Formula; Symmetry; System; Theory; Electronic specific-heat coefficient γ [mJ/(mol K²)]
orthorhombic CoRu2; Cmcm, #63; -; PBEsol+DMFT; 12.252
orthorhombic Sr2Cu2O5; Pbam, #55; [001] axis strained uniaxially by -1%; PBEsol+DMFT; 2.646
tetragonal Si3Ni2; I4/mmm, #139; -; PBEsol+DMFT; 5.020
tetragonal CoNi5; P4/mmm, #123; -; PBEsol+DMFT; 134.10
hexagonal IrRuGe; P-62m, #189; -; PBEsol+DMFT; 10.407
cubic Cr2P; Fm-3m, #225; -; PBEsol+DMFT; 47.70
hexagonal MoAs; P-6m2, #187; -; PBEsol+DMFT; 2.380
tetragonal TiNb2Al; P4_2/mmc, #131; -; PBEsol+DMFT; 14.468